formula & symmetry & system & method & workfunction [eV] \\
\hline
cubic Ca-Mg-Au compound Ca4MgAu & F-43m, no. 216 & (1 1 0) surface, Ca6Mg2Au2 termination above Mg & DFT-r2SCAN & 2.79 \\